Calculated properties

r²SCAN+rVV10 run on CaAu2SiTe4 in I222 finished: volume per atom = 30.6 Å^3/atom
r²SCAN+rVV10 run on a-Hf0.85Lu0.09Sr0.06O0.758N0.758 (remark: a learned potential made the glass; this method failed its lab check; its conductivities tend to be low) finished: harmonic (Allen-Feldman) thermal conductivity at 600 K = 0.926 W/mK
r²SCAN with HSE06 band edges run on tetragonal Sr3GeO5 in P4/ncc, No. 130, La_Sr, 4c (0.25, 0.25, 0.01) finished: no. of unpaired electrons for defect charge +1 = 0.00, no. of unpaired electrons for defect charge 0 = 1, no. of unpaired electrons for defect charge -1 = 0.00
r²SCAN with HSE06 band edges run on tetragonal Cd2SnGeP4 in I-4, No. 82, Sb_Ge finished: E(1+/0) - E_VBM = 1.36 eV, donor ionization energy (1+/0) = 0.03 eV
r²SCAN with HSE06 band edges run on monoclinic Sr2TaN3 in C2/c, No. 15, S_N, crystallographic site 8f, atomic coordinates (0.17, 0.34, 0.37) finished: luminescence band width at 300 K for capture of a hole by the defect with charge 0 = 0.54 eV
r²SCAN+rVV10 run on a-Ge23Te77 (remark: a learned potential made the glass) finished: harmonic cV at 100 K = 0.175 kJ/(kg K), harmonic cV at 150 K = 0.195 kJ/(kg K), harmonic cV at 200 K = 0.204 kJ/(kg K), harmonic cV at 250 K = 0.209 kJ/(kg K), harmonic cV at 300 K = 0.211 kJ/(kg K), harmonic cV at 400 K = 0.214 kJ/(kg K)
HSE06 run on triclinic Na2AgHgF8 in P-1, No. 2 finished: calculated energy gap = 2.25 eV
r2SCAN run on monoclinic Ac2HgO4 in C2/m, No. 12 finished: electron DOS effective mass = 0.96 m_0, effective density of states at the conduction band edge at 300 K = 2.4e+19 cm^-3, energy separation to the next conduction band = 1.23 eV, hole effective mass mh* = 7.7 m_0, density of states effective mass of holes = 11 m_0, Nv at 300 K = 9.7e+20 cm^-3
r2SCAN run on monoclinic Ag2In2Te3S in C2, No. 5 finished: temperature derivative of the conduction band minimum energy at 300 K without thermal expansion = -0.10 meV/K, ZPR_c at fixed lattice constants = -15 meV, phonon-induced CBM shift at T = 300 K in a fixed cell = -37 meV
r2SCAN run on MnFe3B2 in Pmmn finished: incompressibility = 212 GPa
r²SCAN+rVV10 run on Fm-3m SrF2(111) on Fm-3m CsF(100) finished: work of separation = 0.254 J/m², shortest interfacial contact distance = 2.50 Å, interfacial dipole = 1.52 eV
PET-MAD, anharmonic (SCPH), on a structure that the potential relaxed and DFT didn't run on tetragonal K2MgTiSi2 in P-4m2, No. 115, temperature: 300 finished: lowest static phonon frequency in the supercell at 300 K (SCPH, machine-learned potential) = 40 cm^-1, static frequency of the softest cell-doubling mode at 300 K (SCPH, machine-learned potential) = 40 cm^-1, static frequency of the lowest Γ-point optical phonon, if polar, at 300 K from SCPH with a machine-learned potential = 106 cm^-1, SCPH anharmonicity parameter σ at T = 300 K with quantum nuclear motion, using a machine-learning interatomic potential = 0.20, MLIP-based SCPH lattice vibrational free energy at 300 K = -11.2 meV/atom, minimum T with no imaginary phonon modes (SCPH + MLIP) = 0.0 K